r2SCAN+U and HSE06 run on MgCr2Ge4O12 (C2) finished: longitudinal piezoelectric e constant maximised over direction = 0.42 C/m², highest longitudinal piezoelectric charge constant d = 6.8 pC/N, maximum shear piezoelectric charge constant = 19.5 pC/N, magnitude of the hydrostatic piezoelectric strain constant = 2.6 pC/N, highest longitudinal piezoelectric coefficient g = 80.4 mV m/N, largest electromechanical coupling k_t² = 1.2 %
r2SCAN+rVV10 run on C18H28CuN6O10 (P-1) finished: spacing between the uppermost valence band and the next one of like spin = 1.06 eV, energy spacing ΔE between the α- and β-spin valence-band tops = 0.50 eV